LaY2Pt9 (R-3m, No. 166); DFT-r2SCAN; imaginary dielectric function ε_2 (interband only) at 3 eV: 15; imaginary dielectric function ε_2 (interband only) at 5 eV: 6.4
Mg2In8Sn (P4/mmm, No. 123); DFT-r2SCAN; imaginary dielectric function ε_2 (interband only) at 3 eV: 5.4; imaginary dielectric function ε_2 (interband only) at 5 eV: 1.2